RbNiHfF7 (Cmcm) / PBE+U / conventional cell volume (40 atoms): 595.6 Å³
Al1 As4 Ga2 In1 (Cm) / optB88-vdW / conventional cell volume: 405.2 Å³ / number of formula units Z: 2
Fe14 Mn1 Rh1 (Cmmm) / DFT-r2SCAN / conventional cell volume (32 atoms): 389.4 Å³ / volume per atom: 12.17 Å³
PdPtAgGa (I4/mmm) / AM05 / conventional cell volume (Z = 4): 239.9 Å³ / volume per atom: 14.99 Å³
Mg8 Ni1 Pt2 (C2/m) / DFT-r2SCAN / conventional cell volume: 396.1 Å³ / number of atoms in the cell: 22
Co9Zn7Sb2As6 (Fm-3m) / DFT-PBE / conventional cell volume (96 atoms): 1463 Å³
Al1 Mn2 O6 V1 (R3) / PET-OMat-S (machine-learned potential) (remark: not the ground state) / conventional cell volume (hexagonal axes, 30 atoms): 308.0 Å³ / volume per atom: 10.27 Å³
In3 Sc3 Se8 Sn1 (R-3m) / DFT-r2SCAN / conventional cell volume (hexagonal axes): 1217 Å³ / number of atoms in the cell: 45
Au1 Mg2 Sr1 Zn1 (I4mm) / DFT-r2SCAN / conventional cell volume (10 atoms): 237.8 Å³
Sc3Te4I (Cm) / r2SCAN+rVV10 / conventional cell volume: 500.8 Å³ / number of atoms in the cell: 16 / volume per atom: 31.30 Å³
C49 zirconium disilicide / DFT-HSE06 / conventional cell volume (12 atoms): 198.4 Å³ / volume per atom: 16.53 Å³
As3 In8 N5 (Pm) / PET-OMat-S (machine-learned potential) / conventional cell volume (16 atoms): 324.4 Å³
B2 Mg1 Mn2 (Cmmm) / SevenNet-l3i5 (machine-learned potential) / conventional cell volume: 100.5 Å³ / number of atoms in the cell: 10
Au1 Ni1 Sn2 (P-3m1) / PET-OMat-S (machine-learned potential) / conventional cell volume (Z = 1): 80.62 Å³
I2 S1 Sr2 (R-3m) / r2SCAN+rVV10 / conventional cell volume (hexagonal axes, Z = 3): 553.7 Å³ / volume per atom: 36.91 Å³
orthorhombic germanium monoselenide / rev-vdW-DF2 / conventional cell volume: 189.0 Å³ / number of formula units Z: 4 / volume per atom: 23.62 Å³